With DFT (PBEsol), we obtain for GaIn<sub>5</sub>NP<sub>4</sub>As [No. 146] a unit-cell volume (hexagonal axes) of 824.9 Å³, a number of formula units Z of 3 and a volume per atom of 22.91 Å³.
With HSEsol, we obtain for I-Cu2WS4 [I-42m] a unit-cell volume of 305.9 Å³, a number of atoms in the cell of 14 and a volume per atom of 21.85 Å³.
With HSE06+D3, we obtain for SnCdNa<sub>2</sub>S<sub>4</sub> [No. 5] a unit-cell volume of 401.8 Å³, a number of atoms in the cell of 16 and a volume per atom of 25.11 Å³.
With DFT (PBEsol), we obtain for Al<sub>2</sub>GaBN<sub>4</sub> [No. 156] a unit-cell volume (Z = 1) of 76.64 Å³.